formula, symmetry, functional, result
Hf2Pt2AlSb, "I-42d, tetragonal", PET-OMAD-S (machine-learned potential), volume of the unit cell 483.6 Å³; number of atoms in the cell 24
NaAgIn2Te4, "I-42m, tetragonal", DFT-PBEsol, unit cell volume (16 atoms) 561.3 Å³
InGa2AlAs4, "Cm, monoclinic", DFT-PBEsol, unit cell volume 384.2 Å³; number of formula units Z 2
La6YTh, "P3m1, trigonal", DFT-r2SCAN, volume of the conventional unit cell (8 atoms) 287.8 Å³
Ni5PtSe8, F-43m, DFT-r2SCAN, cell volume V 1011 Å³; number of formula units Z 4
Sr2CrNpO6, "P-1, triclinic", r2SCAN+U, unit cell volume 134.4 Å³; number of atoms in the cell 10
K2CdSiO4, I-4, DFT-r2SCAN, cell volume V 252.0 Å³; number of formula units Z 2
PdZrF6, "R-3, rhombohedral", DFT-r2SCAN, unit cell volume (hexagonal axes) 369.6 Å³; number of atoms in the cell 24; volume per atom 15.40 Å³